Computed values

Formula	Space group	Functional	Result
PbGe3Si2N8	C2	GGA-PBEsol	unit cell volume (Z = 2) 323.6 Å³
hexagonal Sc2Si	P6_3/mmc	GGA-PBEsol	cell volume 110.6 Å³; number of atoms in the cell 6